Crystal & Space group & Functional & Result \\
\hline
C14H12ClNO3S & P-1, #2 & r²SCAN+rVV10 & N 2p orbital occupancy per atom 3.7; occupied N 2p band center relative to the valence band maximum -5.22 eV; S 3p orbital occupancy per atom 1.5; occupied S 3p band center relative to the valence band maximum -7.35 eV; Cl 3p orbital occupancy per atom 5.1; occupied Cl 3p band center relative to the valence band maximum -2.88 eV \\
C12H8N4S & C2/c & r²SCAN+rVV10 & C 2p orbital occupancy per atom 2.8; occupied C 2p band center relative to the valence band maximum -4.94 eV; H 1s orbital occupancy per atom 0.7; occupied H 1s band center relative to the valence band maximum -5.75 eV; N 2p orbital occupancy per atom 3.5; occupied N 2p band center relative to the valence band maximum -3.43 eV \\